DFT results

[r2SCAN+U] Ba4Bi3CuO12 (I4/mmm): distance to the convex hull = 9 meV/atom, Fermi-level density of states = 0.06 per eV per atom, γ_band = 2.8 mJ/(mol K²), density = 7.76 g/cm³, energy of formation including the spin-orbit interaction = -1.897 eV/atom
[r²SCAN] La8FeGa2 (C2/m): distance to the convex hull = 80 meV/atom, cohesion energy = 4.00 eV/atom, Fermi-level density of states = 0.80 per eV per atom, γ_band = 20.9 mJ/(mol K²), density = 6.54 g/cm³
[r2SCAN+rVV10] Ni3La4Sb8 (P-4m2, #115): distance to the convex hull = 25 meV/atom, cohesion energy = 4.50 eV/atom, Fermi-level density of states = 0.61 per eV per atom, γ_band = 21.4 mJ/(mol K²), density = 7.35 g/cm³, energy of formation including the spin-orbit interaction = -0.903 eV/atom
[r²SCAN] ScMgAu2 (Fm-3m): distance to the convex hull = 0.0 meV/atom, cohesion energy = 3.93 eV/atom, Fermi-level density of states = 0.47 per eV per atom, γ_band = 4.40 mJ/(mol K²), density = 10.47 g/cm³, energy of formation including the spin-orbit interaction = -0.804 eV/atom
[r²SCAN] Ga3Pd4Ca4 (C2/c, #15): distance to the convex hull = 0.0 meV/atom, cohesion energy = 3.81 eV/atom, Fermi-level density of states = 0.47 per eV per atom, γ_band = 12.1 mJ/(mol K²), density = 5.74 g/cm³
[r²SCAN] Al3NiMo12 (Pmmm, #47): distance to the convex hull = 46 meV/atom, cohesion energy = 5.35 eV/atom, Fermi-level density of states = 0.50 per eV per atom, γ_band = 19.0 mJ/(mol K²), density = 8.97 g/cm³
[r2SCAN+rVV10] MgAg2Rb3Br9 (P-3m1, #164): distance to the convex hull = 38 meV/atom, cohesion energy = 2.87 eV/atom, Fermi-level density of states = 0.20 per eV per atom, γ_band = 7.2 mJ/(mol K²), density = 4.45 g/cm³
[r2SCAN+rVV10] Na3TcBr8 (C222): distance to the convex hull = 84 meV/atom, cohesion energy = 2.88 eV/atom, Fermi-level density of states = 0.31 per eV per atom, γ_band = 8.8 mJ/(mol K²), density = 3.80 g/cm³
[r2SCAN+rVV10] ZrBaAs2 (R-3m, #166): distance to the convex hull = 0.0 meV/atom, cohesion energy = 4.93 eV/atom, Fermi-level density of states = 0.13 per eV per atom, γ_band = 1.24 mJ/(mol K²), density = 5.89 g/cm³
[r²SCAN] SnPd6Sr2B (R-3m, #166): distance to the convex hull = 11 meV/atom, cohesion energy = 4.38 eV/atom, Fermi-level density of states = 0.39 per eV per atom, γ_band = 9.2 mJ/(mol K²), density = 8.01 g/cm³, energy of formation including the spin-orbit interaction = -0.616 eV/atom
[r²SCAN] Mg3Ni8In (R3m): distance to the convex hull = 20 meV/atom, cohesion energy = 3.87 eV/atom, Fermi-level density of states = 0.87 per eV per atom, γ_band = 24.6 mJ/(mol K²), density = 7.01 g/cm³
[r²SCAN] Pt3Ni4Ti (I4/mmm, #139): distance to the convex hull = 87 meV/atom, cohesion energy = 5.42 eV/atom, Fermi-level density of states = 0.64 per eV per atom, γ_band = 12.08 mJ/(mol K²), density = 14.03 g/cm³, energy of formation including the spin-orbit interaction = -0.371 eV/atom